DFT results

compound; symmetry; theory; remark; net magnetic moment [μB per formula unit]
cubic Ag3BiFe4O12; Im-3, no. 204; r²SCAN; -; 0.00
trigonal MnSi2B2O8; P321, no. 150; r²SCAN+U; -; 0.00
orthorhombic ZrFeSi; Pnma, no. 62; r²SCAN; -; 2.02
monoclinic Sr3CuTiO6; C2/c, no. 15; GGA-PBEsol; another spin order may be lower; 1.00
AlNbO4; Pbcn; r²SCAN+rVV10; -; 0.00
Na11Li3Ni2O9; P1; PBE+U; another spin order may be lower; 4.0
triclinic MoIBr3; P-1, no. 2; r²SCAN+rVV10; -; 0.00
cubic Ti3TaC4; Pm-3m, no. 221; r²SCAN; -; 0.00
monoclinic LiCu2F4; C2/m, no. 12; r²SCAN; the magnetic order is undecided; 1.00
tetragonal MnPdP; P4/nmm, no. 129; GGA-PBEsol; -; 1.84
tetragonal BiOI; -; r²SCAN; -; 0.00
trigonal K3Bi4Te8; P-3m1, no. 164; r²SCAN; -; 0.00
monoclinic HgCr2Al2O7; C2/c, no. 15; PBE+U; another spin order may be lower; 6.0
orthorhombic CuInTeS; I2_12_12_1, no. 24; r²SCAN+rVV10; -; 0.00
TaMn2Al5; I4/mmm; r²SCAN; -; 5.0
monoclinic V3Se4; C2/m, no. 12; LDA; other calculations of this phase find no net moment; 1.72